Simulation summary

Compound; Space group; Theory; r2SCAN coherence fraction κC/(κP + κC) at 300 K [%]; Lattice thermal conductivity anisotropy ratio κ_max/κ_min at 300 K (BTE, r2SCAN); Smallest principal value of the lattice thermal conductivity tensor at 300 K from the Boltzmann transport equation with r²SCAN [W/m-K]; Mean relative phonon linewidth at 300 K (r2SCAN) [%]; Directionally averaged lattice thermal conductivity κL at 300 K from the r2SCAN phonon BTE [W/m-K]
hexagonal scandium gallium oxide ScGaO3; P63cm; Boltzmann equation in r2SCAN; 6.24; 1.04; 12.85; 1.7; 13.03